DFT results

Task: estimate the r2SCAN+U result for LiTiO2 (I4_1/a).
Answer: unit cell volume 304.0 Å³, number of formula units Z 8 and volume per atom 9.500 Å³